DFT results

LaSbOSe2 [P4/nmm, #129] was studied in r²SCAN+rVV10, where its energy above the hull (EAH) equals 0.0 meV per atom, its atomisation energy per atom equals 4.93 eV per atom, its D(E_F) equals 0.005 per eV per atom, its band-structure Sommerfeld coefficient γ_band equals 0.055 mJ/(mol K²), its D_calc equals 6.04 g/cm^3 and its formation enthalpy with spin-orbit coupling equals -1.875 eV per atom.

Ta3Ir [Pm-3n] was studied in DFT (r2SCAN), where its energy above the hull (EAH) equals 0.0 meV per atom, its atomisation energy per atom equals 8.29 eV per atom, its D(E_F) equals 0.30 per eV per atom, its band-structure Sommerfeld coefficient γ_band equals 2.80 mJ/(mol K²), its D_calc equals 17.98 g/cm^3 and its formation enthalpy with spin-orbit coupling equals -0.567 eV per atom.

Within r²SCAN+rVV10, Nb8PtS20 [C2/m, #12] is found to have an energy above the hull (EAH) of 0.0 meV per atom, an atomisation energy per atom of 5.30 eV per atom, a D(E_F) of 0.26 per eV per atom, a band-structure Sommerfeld coefficient γ_band of 17.4 mJ/(mol K²), a D_calc of 4.56 g/cm^3 and a formation enthalpy with spin-orbit coupling of -1.094 eV per atom.

Within DFT (r2SCAN), ZrHf3O [Cm, #8] is found to have an energy above the hull (EAH) of 59 meV per atom, an atomisation energy per atom of 6.67 eV per atom, a D(E_F) of 0.53 per eV per atom, a band-structure Sommerfeld coefficient γ_band of 6.25 mJ/(mol K²), a D_calc of 11.49 g/cm^3 and a formation enthalpy with spin-orbit coupling of -1.140 eV per atom.

Ru2V2Ge [R-3m, #166] was studied in DFT (r2SCAN), where its energy above the hull (EAH) equals 6 meV per atom, its atomisation energy per atom equals 5.58 eV per atom, its D(E_F) equals 0.44 per eV per atom, its band-structure Sommerfeld coefficient γ_band equals 5.25 mJ/(mol K²) and its D_calc equals 9.44 g/cm^3.

Within DFT (r2SCAN), Zr5Hf [P-62m, #189] is found to have an energy above the hull (EAH) of 27 meV per atom, an atomisation energy per atom of 5.79 eV per atom, a D(E_F) of 0.75 per eV per atom, a band-structure Sommerfeld coefficient γ_band of 10.62 mJ/(mol K²), a D_calc of 7.53 g/cm^3 and a formation enthalpy with spin-orbit coupling of 0.011 eV per atom.

Sn2RhLa4 [P21/m, #11] was studied in DFT (r2SCAN), where its energy above the hull (EAH) equals 83 meV per atom, its atomisation energy per atom equals 4.74 eV per atom, its D(E_F) equals 0.43 per eV per atom, its band-structure Sommerfeld coefficient γ_band equals 7.14 mJ/(mol K²), its D_calc equals 6.58 g/cm^3 and its formation enthalpy with spin-orbit coupling equals -0.789 eV per atom.

Within r²SCAN+rVV10, Nb2TiS6 [C2/m, #12] is found to have an energy above the hull (EAH) of 32 meV per atom, an atomisation energy per atom of 5.39 eV per atom, a D(E_F) of 0.49 per eV per atom, a band-structure Sommerfeld coefficient γ_band of 10.44 mJ/(mol K²) and a D_calc of 4.06 g/cm^3.

Within DFT (r2SCAN), AlCu2La5 [I4/mcm, #140] is found to have an energy above the hull (EAH) of 41 meV per atom, an atomisation energy per atom of 4.05 eV per atom, a D(E_F) of 1.07 per eV per atom, a band-structure Sommerfeld coefficient γ_band of 20.16 mJ/(mol K²) and a D_calc of 6.17 g/cm^3.

NpBa2Tl3Te6 [C2/m, #12] was studied in r²SCAN+rVV10, where its energy above the hull (EAH) equals 92 meV per atom, its atomisation energy per atom equals 3.68 eV per atom, its D(E_F) equals 0.52 per eV per atom, its band-structure Sommerfeld coefficient γ_band equals 14.8 mJ/(mol K²), its D_calc equals 6.84 g/cm^3 and its formation enthalpy with spin-orbit coupling equals -1.026 eV per atom.

Rh2IrZn8 [Immm] was studied in DFT (r2SCAN), where its energy above the hull (EAH) equals 53 meV per atom, its atomisation energy per atom equals 3.02 eV per atom, its D(E_F) equals 0.24 per eV per atom, its band-structure Sommerfeld coefficient γ_band equals 6.2 mJ/(mol K²), its D_calc equals 9.93 g/cm^3 and its formation enthalpy with spin-orbit coupling equals -0.309 eV per atom.

Mn3Si4 [I4/mmm, #139] was studied in DFT (r2SCAN), where its energy above the hull (EAH) equals 92 meV per atom, its atomisation energy per atom equals 4.24 eV per atom, its D(E_F) equals 0.40 per eV per atom, its band-structure Sommerfeld coefficient γ_band equals 6.65 mJ/(mol K²) and its D_calc equals 6.06 g/cm^3.